First-principles data

Crystal, Symmetry, Theory, Energy above hull (E_hull) [meV/atom], Cohesive energy Ec [eV/atom], DOS at the Fermi level [per eV per atom], Bare Sommerfeld coefficient [mJ/(mol K²)], ρ [g/cc]
MgSc5Se8, F-43m, r2SCAN+rVV10, 78, 5.01, 0.41, 13.6, 4.21
La4GeAsS2, P2/m, r2SCAN+rVV10, 13, 5.74, 0.27, 5.04, 5.73